[r²SCAN] Sr2NdTaO6 (space group P21/c), at 300 K: lattice thermal conductivity within one 100 nm grain (a) = 1.9 W/(m K), lattice thermal conductivity within one 100 nm grain (b) = 1.9 W/(m K), lattice thermal conductivity within one 100 nm grain (c) = 1.8 W/(m K)
[r²SCAN] ordered Mg0.75Zn0.25Ag (space group #139): permittivity at 633 nm (ε1) = -6.2, permittivity at 633 nm (ε2) = 11
[r2SCAN with independent particles and HSE06's gap, where absorption reaches 1 per μm] Cd2Al2O5 (space group Cc), gap: HSE06, wavelength: 589, thickness: 500 (remark: 0.65 eV above the gap): photon energy at which absorption reaches 1 per μm = 3.50 eV
[r²SCAN] Y2NiGa8 (space group #123): mean Bader charge (Y) = 1.48 e, mean Bader charge (Ni) = -0.57 e, mean Bader charge (Ga) = -0.30 e